Computed values

Compound, Space group, Functional, Remark, Result
YCuZn4, Pmma, r2SCAN meta-GGA, -, unit cell volume (Z = 2) 197.4 Å³; volume per atom 16.45 Å³
Co3PdPt, R3m, r2SCAN meta-GGA, -, unit cell volume (hexagonal axes) 191.8 Å³; number of formula units Z 3
InRbTe, Cmcm, HSE06+D3, -, unit cell volume 440.4 Å³; number of formula units Z 4; volume per atom 36.70 Å³
CoFeGe4, Cmmm, r2SCAN meta-GGA, -, unit cell volume 199.1 Å³; number of atoms in the cell 12; volume per atom 16.59 Å³
chalcopyrite GaLiTe2, -, r2SCAN meta-GGA, -, unit cell volume 481.0 Å³; number of formula units Z 4
AuBaGe, P6_3/mmc, r2SCAN+rVV10, -, unit cell volume (Z = 2) 166.3 Å³
Li10Ni27O40Sn3, P1, r2SCAN+U, -, unit cell volume (80 atoms) 737.6 Å³; volume per atom 9.220 Å³
CrO6Sr2Ti, P4/mmm, DFT (PBE), -, unit cell volume (10 atoms) 118.2 Å³
O3SnZn, R-3c, MACE-MPA-0 (machine-learned potential), -, unit cell volume (hexagonal axes) 356.9 Å³; number of formula units Z 6; volume per atom 11.90 Å³
BeGeK2Te4, I-4, DFT (PBEsol), -, unit cell volume 522.6 Å³; number of atoms in the cell 16
Al2Ba2Se5, P-3m1, HSE06+D3, -, unit cell volume 270.8 Å³; number of atoms in the cell 9
BaO6SrZr2, Fm-3m, optB88-vdW, -, unit cell volume (40 atoms) 591.8 Å³
MgCd5Te6, C222, r2SCAN+D3(BJ), -, unit cell volume (Z = 2) 824.8 Å³
CoF6RbZn, Imma, PBE+U, -, unit cell volume 567.7 Å³; number of atoms in the cell 36
Ge2In2STe4, Cm, DFT (PBEsol), -, unit cell volume (18 atoms) 489.9 Å³; volume per atom 27.21 Å³
α-cristobalite O2Si, -, PET-OMAD-S (machine-learned potential), -, unit cell volume 178.2 Å³; number of atoms in the cell 12
Cs2Se8Sn3Zn, P2_12_12_1, DFT (PBEsol), -, unit cell volume 1794 Å³; number of atoms in the cell 56
AgCd3Nb6, Amm2, HSE06 hybrid DFT, -, unit cell volume 376.5 Å³; number of atoms in the cell 20
NaScSe2, I-42d, r2SCAN meta-GGA, doubtful: it relaxed to a cell whose proportions differ from the given one's by over 8%, unit cell volume (16 atoms) 487.6 Å³
CuN3Si2, Cmc2_1, r2SCAN meta-GGA, -, unit cell volume (Z = 4) 237.8 Å³
Co8MoTiW2, P3m1, EAM (force field), -, unit cell volume (12 atoms) 154.9 Å³
Al5Co6Ga, Cmmm, SevenNet-0 (machine-learned potential), -, unit cell volume 280.5 Å³; number of formula units Z 2; volume per atom 11.69 Å³
AlGaN2, P-4m2, HSE06 hybrid DFT, -, unit cell volume (8 atoms) 86.98 Å³
Co3Ge4Zr2, Cmce, r2SCAN meta-GGA, -, unit cell volume (36 atoms) 521.3 Å³
ZrSiO4, F-43m, PW91, -, unit cell volume 574.1 Å³; number of atoms in the cell 24
Na2SbTe4Y, P2/m, DFT (PBEsol), -, unit cell volume (Z = 1) 246.9 Å³
CsGeAsCl6, P312, r2SCAN+rVV10, -, unit cell volume 297.2 Å³; number of formula units Z 1
GeO, Fm-3m, DFT (PBEsol), -, unit cell volume 103.8 Å³; number of atoms in the cell 8
Rh3Ti5, P4/mmm, PET-OMat-S (machine-learned potential), -, unit cell volume (Z = 1) 122.7 Å³
double perovskite Ba2NbO6Sc, -, r2SCAN+D3(BJ)-ATM, -, unit cell volume (40 atoms) 555.5 Å³
Ga3Rh, P4_2/mnm, HSE06+D3, -, unit cell volume 264.8 Å³; number of atoms in the cell 16
AlGaSb2, R3m, PET-MAD-S 1.6 (machine-learned potential), -, "unit cell volume (hexagonal axes, 12 atoms) 350.9 Å³"